Computed values

| Formula | Space group | Theory | Result |
|---|---|---|---|
| GeV2O6 | P-1 | r2SCAN+U | average second-order on-site IFC of Ge atoms 390 N/m; average second-order on-site IFC of V atoms 364 N/m; average second-order on-site IFC of O atoms 248 N/m |
| Sc6Pd7Al16 | Fm-3m | r2SCAN | average second-order on-site IFC of Sc atoms 96 N/m; average second-order on-site IFC of Pd atoms 121 N/m; average second-order on-site IFC of Al atoms 122 N/m |
| half-Heusler TaPtGa | - | r2SCAN | average second-order on-site IFC of Ta atoms 265 N/m; average second-order on-site IFC of Pt atoms 268 N/m; average second-order on-site IFC of Ga atoms 142 N/m |
| Nd3Si2S8I | C2/c | r2SCAN | average second-order on-site IFC of Nd atoms 104 N/m; average second-order on-site IFC of Si atoms 324 N/m; average second-order on-site IFC of S atoms 148 N/m; average second-order on-site IFC of I atoms 47 N/m |
| fluorite-type PtGa2 | Fm-3m | r2SCAN | average second-order on-site IFC of Pt atoms 138 N/m; average second-order on-site IFC of Ga atoms 99 N/m |
| PtAsS4 | C2/m | r2SCAN+rVV10 | average second-order on-site IFC of Pt atoms 353 N/m; average second-order on-site IFC of As atoms 150 N/m; average second-order on-site IFC of S atoms 131 N/m |
| K3Nb3O6(BO3)2 | P31m | r2SCAN | average second-order on-site IFC of K atoms 39 N/m; average second-order on-site IFC of Nb atoms 491 N/m; average second-order on-site IFC of B atoms 606 N/m; average second-order on-site IFC of O atoms 268 N/m |
| AuIrF6 | P-1 | r2SCAN+rVV10 | average second-order on-site IFC of Au atoms 179 N/m; average second-order on-site IFC of Ir atoms 809 N/m; average second-order on-site IFC of F atoms 152 N/m |
| CsAc3F10 | Fm-3m | r2SCAN | average second-order on-site IFC of Cs atoms 24 N/m; average second-order on-site IFC of Ac atoms 224 N/m; average second-order on-site IFC of F atoms 67 N/m |
| bcc Nb | - | r2SCAN | average second-order on-site IFC of Nb atoms 119 N/m |
| ZrSnF6 | P2/c | r2SCAN+rVV10 | average second-order on-site IFC of Zr atoms 420 N/m; average second-order on-site IFC of Sn atoms 124 N/m; average second-order on-site IFC of F atoms 111 N/m |
| chalcopyrite BeSnAs2 | - | r2SCAN | average second-order on-site IFC of Be atoms 116 N/m; average second-order on-site IFC of Sn atoms 177 N/m; average second-order on-site IFC of As atoms 163 N/m |